Calculated properties

1. BeTe (space group F-43m), start: r²SCAN: G0W0 from r²SCAN least direct gap by G0W0 from r2SCAN 5.02 eV, excess of the least direct gap over the band gap by G0W0 from r2SCAN 1.91 eV [experiment: smallest direct gap 4.2 eV]